Calculated properties

| Compound | Symmetry | Method | Net magnetic moment per formula unit [μB] |
|---|---|---|---|
| Ca3Pa2Si10 | R-3m | r2SCAN | 0.00 |
| V3Te2Se | C2/m | r2SCAN+rVV10 | 0.00 |